According to PET-OMAD-S (machine-learned potential), Sc2Au2Zn3 (space group C2/m) has a unit cell volume of 240.3 Å³ and a number of atoms in the cell of 14.
According to DFT-r2SCAN, V₆PdAl (space group Pm3̄) has a conventional cell volume (8 atoms) of 110.5 Å³ and a volume per atom of 13.81 Å³.
According to DFT-r2SCAN, Ba2AuSe (space group Cmcm) has a unit cell volume of 569.2 Å³ and a number of atoms in the cell of 16.
According to MACE-MPA-0+D3(BJ) (machine-learned potential), P₂SSe₂ (space group R3̄m) has a unit cell volume (hexagonal axes, Z = 3) of 297.5 Å³.
According to DFT-PBEsol, AgCu₂I₄ (space group P4̄2m) has a unit cell volume of 217.8 Å³ and a number of formula units Z of 1.
At the DFT-PBEsol level, CoPtZn₂ (space group Fm3̄m) shows a unit cell volume (16 atoms) of 203.0 Å³.
At the SevenNet-0 (machine-learned potential) level, Mg₂Co₃As (space group R3̄m) shows a unit cell volume (hexagonal axes) of 246.6 Å³ and a number of formula units Z of 3.
According to DFT-PBEsol, Ge3Si (space group P-4m2) has a unit cell volume of 177.5 Å³ and a number of formula units Z of 2.
According to r²SCAN+rVV10, CuV₃O₈ (space group C2/m) has a unit cell volume (24 atoms) of 282.7 Å³.
At the MACE-MPA-0 (machine-learned potential) level, RuCo2PdSi8 (space group P4/mmm) shows a unit cell volume (Z = 1) of 169.9 Å³.
At the MACE-MPA-0 (machine-learned potential) level, Sc2AlN3 (space group P-3m1) shows a unit cell volume (6 atoms) of 63.04 Å³.
At the DFT-r2SCAN level, Bi₆Cu₂SiGeSe₁₄ (space group P3) shows a volume of the conventional unit cell of 638.4 Å³ and a number of atoms in the cell of 24.
According to DFT-r2SCAN, Ta₂CrAg (space group P4/mmm) has a unit-cell volume of 65.08 Å³ and a number of atoms in the cell of 4.
According to DFT-PBEsol, NaLiO (space group F4̄3m) has a unit cell volume of 137.1 Å³ and a number of formula units Z of 4.
According to r²SCAN+rVV10, Cd₂₄ZnBe₇Se₃₂ (space group P4̄3m) has a cell volume of 1620 Å³ and a number of atoms in the cell of 64.
According to DFT-PBE, LiGaSTe (space group P3m1) has a volume of the unit cell of 83.89 Å³ and a number of atoms in the cell of 4.
At the r²SCAN+D3 level, orthorhombic I (space group Cmce) shows a cell volume V of 333.2 Å³, a number of atoms in the cell of 8 and a volume per atom of 41.65 Å³.
According to DFT-r2SCAN, orthorhombic CaGeO₃ perovskite has a unit cell volume (Z = 4) of 207.2 Å³.
At the EAM (force field) level, omega-phase Zr shows a cell volume V of 69.96 Å³ and a number of atoms in the cell of 3.
At the PET-OMat-S (machine-learned potential) level, NbIr₃ (space group Pm3̄m) shows a volume of the conventional unit cell (Z = 1) of 60.65 Å³.
At the PET-OMAD-S (machine-learned potential) level, Ti₂Ni₂In (space group P4₂/mnm) shows a volume of the conventional unit cell (Z = 4) of 289.1 Å³.
At the DFT-PBEsol level, PtSi (space group Pm-3m) shows a volume of the conventional unit cell (Z = 1) of 28.32 Å³.
At the DFT-PBE level, Li₂Cu₂HfS₄ (space group I4̄2m) shows a cell volume of 369.7 Å³, a number of atoms in the cell of 18 and a volume per atom of 20.54 Å³.
According to DFT-PBEsol, Hf₃Pd₃CuAu₂In₃ (space group Imm2) has a unit cell volume of 419.9 Å³ and a number of formula units Z of 2.
According to DFT-r2SCAN, Hf₃SiN (space group Cmcm) has a conventional cell volume of 316.4 Å³ and a number of formula units Z of 4.
At the optB86b-vdW level, SnI₂ (space group Pmma) shows a unit-cell volume (12 atoms) of 492.5 Å³.
At the r²SCAN+rVV10 level, ordered MoTe₁.₄Se₀.₆ (space group Cm) shows a unit-cell volume of 731.7 Å³, a number of atoms in the cell of 30 and a volume per atom of 24.39 Å³.
At the r²SCAN+rVV10 level, BaLa₃SbTe₃ (space group P4/mmm) shows a unit cell volume (8 atoms) of 287.7 Å³.
At the vdW-DF-cx level, InAl₃As₄ (space group Amm2) shows a volume of the conventional unit cell of 389.4 Å³ and a number of formula units Z of 2.
At the DFT-PBEsol level, MgMn₇S₄Se₄ (space group P3m1) (remark: not the ground state) shows a cell volume of 370.0 Å³, a number of atoms in the cell of 16 and a volume per atom of 23.12 Å³.
At the DFT-PBEsol level, Sr₆Bi₃IBr₂ (space group C2/m) shows a unit cell volume of 897.1 Å³ and a number of formula units Z of 2.
At the DFT-HSE06 level, SnSi₅ (space group C2/m) shows a unit cell volume (Z = 4) of 533.4 Å³ and a volume per atom of 22.23 Å³.